Au0.5Fe0.5 (Im-3m), random alloy by r2SCAN meta-GGA (remark: The cell didn't keep the structure that is given, since it was strained by 21%, so its values are those of a distorted form) -> average interatomic distance between bonded Au atoms 2.85 Å, ⟨Au–Fe⟩ bond length 2.79 Å, average interatomic distance between bonded Fe atoms 2.72 Å
Pb0.733La0.267Te (Fm-3m), random alloy by r2SCAN+rVV10 (remark: The cell didn't keep the structure that is given, since its atoms moved up to 1.1 Å from their sites, so its values are those of a distorted form) -> ⟨Pb–Te⟩ bond length 3.33 Å, ⟨La–Te⟩ bond length 3.26 Å